Compound  Symmetry  System  Theory  Remark  Result
beta-gallia  -  Co_Ga center, site 4i at 0.34 0 0.19  HSE06  further charges may be stable  emission width at 300 K (electron capture at charge +1) 0.59 eV
Y3Al5O12 garnet  -  Cr_Al center, site 16a at 0 0 0  r²SCAN with HSE06 band edges  -  emission width at 300 K (electron capture at charge +1) 0.71 eV
rhombohedral La2MgGeO6  R-3, rhombohedral  N_O center  r²SCAN with HSE06 band edges  -  emission width at 300 K (electron capture at charge 0) 0.61 eV
C-type scandium(III) oxide  -  N_O center  r²SCAN with HSE06 band edges  further charges may be stable  emission width at 300 K (electron capture at charge 0) 0.68 eV
rhombohedral KTbS2  R-3m, rhombohedral  Vac_S center  r²SCAN+rVV10 with HSE06 band edges  further charges may be stable  emission width at 300 K (hole capture at charge +1) 0.49 eV
orthorhombic lithium metagermanate  Cmc21, orthorhombic  N_O center, site 4a at 0 0.37 0.86  r²SCAN with HSE06 band edges  further charges may be stable  emission width at 300 K (electron capture at charge 0) 0.73 eV
monoclinic ordered Hg0.5Cd0.5O  C2/m, monoclinic  Vac_O center  r²SCAN with HSE06 band edges  further charges may be stable; The perfect crystal gains by a distortion that a defect or a carrier set off in another calculation, so it is probably unstable at 0 K, and these numbers are for the undistorted form  emission width at 300 K (electron capture at charge +1) 0.30 eV
scheelite lutetium orthoniobate  I41/a, tetragonal  F_O center  r²SCAN with HSE06 band edges  -  emission width at 300 K (hole capture at charge 0) 0.66 eV
CaGe(BO3)2  R-3  Li on Ca's site  r²SCAN with HSE06 band edges  further charges may be stable  emission width at 300 K (electron capture at charge 0) 0.88 eV
tetragonal ordered Mg0.25Zn0.75Se  I-42m, tetragonal  Ni_Mg center  r²SCAN with HSE06 band edges  -  emission width at 300 K (hole capture at charge -1) 0.25 eV
hexagonal barium aluminum borate difluoride  P-62c, hexagonal  Mg_Al center  r²SCAN with HSE06 band edges  -  emission width at 300 K (electron capture at charge 0) 0.89 eV
rhombohedral caesium hexafluoroantimonate  R-3, rhombohedral  F_i center  r²SCAN with HSE06 band edges  -  emission width at 300 K (electron capture at charge 0) 0.82 eV